Calculations on the a-Al2O3–HfSb interface with r²SCAN (remark: a learned potential made the glass; this method failed a lab check: effective work function on HfO₂) yield an effective work function of 4.00 eV.
With r²SCAN, we obtain for Ir3Ta on amorphous HfSiO4 (remark: a learned potential made the glass; this method failed a lab check: effective work function on HfO₂) an effective work function of 4.753 eV.
With r²SCAN, we obtain for the a-ZrO2–Ru3Sb interface (remark: a learned potential made the glass; this method failed a lab check: effective work function on HfO₂) an effective work function of 4.464 eV.
Calculations on largely disordered LaRe on amorphous ZrO2 with 7 O/nm² between them with r²SCAN (remark: a learned potential made the glass; this method failed its lab check) yield an effective work function of 3.411 eV.